First-principles data

GaAl2P3 [P3m1] by PBEsol => unit cell volume 122.0 Å³, number of atoms in the cell 6
cubic CuSe [F-43m, #216] by r2SCAN => unit cell volume (Z = 4) 161.0 Å³, volume per atom 20.13 Å³
monoclinic K$_{2}$Li$_{2}$ThO$_{4}$ [C2/m, #12] by MACE-MPA-0 (machine-learned potential) => unit cell volume (Z = 2) 292.3 Å³
rhombohedral Tb$_{2}$PS [R-3m, #166] by r2SCAN => unit cell volume (hexagonal axes) 267.0 Å³, number of atoms in the cell 12, volume per atom 22.25 Å³
TiRe2O6 [C2/m] by r2SCAN => unit cell volume 187.2 Å³, number of formula units Z 2
monoclinic Cs$_{2}$CdZn$_{2}$O$_{4}$ [C2/m, #12] by MACE-MPA-0+D3(BJ) (machine-learned potential) => unit cell volume (18 atoms) 317.2 Å³, volume per atom 17.62 Å³
hexagonal RaS [P6$_{3}$/mmc, #194] by PBEsol => unit cell volume (Z = 2) 135.9 Å³, volume per atom 33.98 Å³
trigonal Ta$_{2}$C [P-31m, #162] by HSE12s => unit cell volume 123.1 Å³, number of formula units Z 3, volume per atom 13.68 Å³
monoclinic Tl$_{2}$BiSc$_{5}$Te$_{10}$ [C2/m, #12] by HSE06 => unit cell volume (36 atoms) 1197 Å³
monoclinic Rb$_{4}$PdPtC$_{4}$ [C2/m, #12] by PET-OMat-S (machine-learned potential) => unit cell volume 544.8 Å³, number of formula units Z 2
tetragonal V$_{2}$S [P4/nmm, #129] by rVV10 => unit cell volume (6 atoms) 88.50 Å³
Be2CuAlTe4 [I-42m] by SevenNet-l3i5 (machine-learned potential) => unit cell volume 410.8 Å³, number of atoms in the cell 16
orthorhombic MoAgCu$_{2}$ [Pmm2, #25] by PBEsol => unit cell volume (Z = 1) 55.41 Å³, volume per atom 13.85 Å³
monoclinic LiCrVO$_{4}$ [P2/m, #10] by r2SCAN+U => unit cell volume 63.00 Å³, number of formula units Z 1, volume per atom 9.000 Å³
monoclinic Au$_{2}$CdSnSeTe$_{3}$ [Cm, #8] by vdW-DF3-opt2 (remark: doubtful: the cells may differ in a second way, such as a distortion that only some of them made, so their differences needn't come from the stated change) => unit cell volume (16 atoms) 507.5 Å³, volume per atom 31.72 Å³
vacancy-ordered double perovskite Cs$_{2}$TeI$_{6}$ by vdW-DF3-opt2 => unit cell volume 1569 Å³, number of formula units Z 4, volume per atom 43.58 Å³
orthorhombic FeCoSi [Pnma, #62] by r2SCAN => unit cell volume 132.4 Å³, number of atoms in the cell 12, volume per atom 11.03 Å³
ScTiAl6 [P4/mmm] by MACE-MPA-0 (machine-learned potential) => unit cell volume (8 atoms) 131.1 Å³
monoclinic InGa$_{4}$AlAs$_{6}$ [Cm, #8] by PBEsol => unit cell volume (24 atoms) 566.5 Å³, volume per atom 23.60 Å³
Sr2CP2Cl2 [C2/m] by PET-OMat-S+D3(BJ) (machine-learned potential) => unit cell volume (14 atoms) 370.8 Å³
hexagonal Sc$_{2}$PAs [P6$_{3}$/mmc, #194] by r2SCAN => unit cell volume 160.0 Å³, number of atoms in the cell 8
triclinic Ag$_{2}$AlGaSSe$_{3}$ [P1, #1] by r2SCAN => unit cell volume (8 atoms) 189.9 Å³, volume per atom 23.74 Å³
tetragonal BaNd$_{2}$PdO$_{5}$ [P4/mbm, #127] by r2SCAN+rVV10 => unit cell volume 267.7 Å³, number of formula units Z 2
cubic YScCu$_{2}$ [Fm-3m, #225] by PBEsol => unit cell volume 293.8 Å³, number of formula units Z 4
BaSrTe2 [R-3m] by PBEsol => unit cell volume (hexagonal axes) 466.3 Å³, number of atoms in the cell 12
Ni3Tl2Se2 [R-3m] by PBEsol => unit cell volume (hexagonal axes) 367.4 Å³, number of atoms in the cell 21
orthorhombic NiCdGa [Amm2, #38] by HSE12s => unit cell volume (Z = 4) 204.4 Å³
monoclinic MoReTe$_{4}$ [Cm, #8] by rev-vdW-DF2 => unit cell volume (12 atoms) 309.1 Å³
rhombohedral SnHfO$_{3}$ [R3m, #160] by PBEsol => unit cell volume (hexagonal axes) 211.0 Å³, number of formula units Z 3
Pb3HgSe2Te2 [P3m1] by AM05 => unit cell volume (8 atoms) 316.8 Å³, volume per atom 39.61 Å³
Cu2GaMnSe4 [Aem2] by CHGNet 0.3.0 (machine-learned potential) (remark: not the ground state) => unit cell volume (32 atoms) 722.6 Å³
orthorhombic AlAm$_{3}$S$_{6}$ [Cmc2$_{1}$, #36] by r2SCAN => unit cell volume 966.0 Å³, number of atoms in the cell 40, volume per atom 24.15 Å³